Formula & Space group & experimental value & Theory & Remark & Energy of formation [eV/atom] \\
\hline
Ba₂Bi₂O₇ & Imma, no. 74 & - & r2SCAN & - & -1.8 \\
CsCN₅ & P2₁/c, no. 14 & - & r2SCAN & - & 0.0 \\
Sr₃Au₄Cu₂ & C2/m, no. 12 & - & PBEsol & - & -0.5 \\
pyrochlore lanthanum hafnium oxide & - & - & revPBE+D3 & - & -3.5 \\
In2GaN2As & P3m1 & - & TM & doubtful: it includes the strain energy of another functional's geometry & 0.1 \\
ZnGa₂SiO₆ & P4/nmm, no. 129 & - & r2SCAN & - & -2.1 \\
Mg6PdAu3 & P21/m & - & r2SCAN & - & -0.5 \\
Y₆Rh₂AsTe₃ & C2/m, no. 12 & - & r²SCAN+rVV10 & - & -1.3 \\
CsCuBr₂I & I4/mmm, no. 139 & - & PBEsol & - & -1.0 \\
MnWO4 & I-4m2 & MnWO4 (P2/c): formation enthalpy -315.52 kcal/mol (298 K, derived using literature thermochemical data, hydrogen reduction equilibrium) & r²SCAN+U & - & -2.1 \\
WMnB₂ & Amm2, no. 38 & - & r2SCAN & - & -0.4 \\
PbIn₆Cl₈ & R3̄, no. 148 & - & r²SCAN+rVV10 & - & -1.0 \\
Fr2SbH & Pnma & - & r²SCAN+rVV10 & - & -0.4 \\
Sr₃Y₄Te₈ & C2/m, no. 12 & - & r²SCAN+rVV10 & - & -1.8 \\
C₁₂H₁₄Cl₂I₄N₂Pb & P2₁/c, no. 14 & - & r²SCAN+rVV10 & - & -0.2 \\
IrP2O5 & P-1 & - & r2SCAN & - & -1.7 \\